Simulation summary

- rhombohedral CuNi₂La (space group R3̄m, no. 166): r²SCAN Re(ε) at 633 nm -2.5, Im(ε) at 633 nm 18
- tetragonal Ga₉MgY₂ (space group P4/mmm, no. 123): r²SCAN Re(ε) at 633 nm -25, Im(ε) at 633 nm 35
- tetragonal Ga₂AgZr₂ (space group P4/mbm, no. 127): r²SCAN Re(ε) at 633 nm 2.1, Im(ε) at 633 nm 21
- rhombohedral Zn₈RhSc₃ (space group R3m, no. 160): r²SCAN Re(ε) at 633 nm -2.9, Im(ε) at 633 nm 21